Within DFT-r2SCAN, Ag2ZnScF7 (Imm2) is found to have a F 2p orbital occupancy per atom of 5.7 and a centroid of the occupied F 2p PDOS (E_VBM = 0) of -4.05 eV.